Fe₆CoGe [P4/mmm]; r²SCAN; total spin moment per formula unit 17.75 μB
MnFe(PO₄)₂ [Pmc2₁]; r2SCAN+U; total magnetic moment 0.00 μB per formula unit
Mg₆Cd₂Ga [P6̄2m]; r²SCAN; total spin moment 0.00 μB/formula unit
RbVCl₃ [P6₃/mmc]; GGA-PBEsol (remark: not the ground state); net magnetic moment 2.2 μB per formula unit
Tc₂CoB₂ [Immm]; r²SCAN (remark: the magnetic order is undecided); magnetic moment 0.1 μB per formula unit
ZnCr₂ZrSe₆ [Pmc2₁]; r2SCAN+rVV10 (remark: the magnetic order is undecided); magnetic moment per formula unit 6.0 μB
Cr₄MnVO₈ [F4̄3m]; PW91 (remark: not the ground state); total magnetic moment 18.64 μB/formula unit
Fe2HgP2O8 [Fddd]; r²SCAN; net moment per formula unit 0.00 μB
Hf₂CuSi₃ [Pnma]; r²SCAN; magnetic moment 0.00 μB per formula unit
Sc₈HfP [P6₃/mmc]; r²SCAN; magnetic moment 0.00 μB/formula unit
Ca2NiPt [Pm-3m]; r²SCAN; net moment per formula unit 0.27 μB
Bi₂MnPdO₆ [R3]; r2SCAN+U; total magnetic moment 0.00 μB per formula unit
Ga(SH)S [Pca2₁]; r2SCAN+rVV10; magnetic moment 0.00 μB/formula unit
Cs₂Eu(CO₃)₂ [R3̄m]; r²SCAN; total magnetic moment 7.00 μB per formula unit
Rb₂TlFeO₄ [I4̄]; HSE (remark: not the ground state); total magnetic moment 5.00 μB/formula unit
HfNi2Si3 [I4/mmm]; r²SCAN; total magnetic moment 0.00 μB per formula unit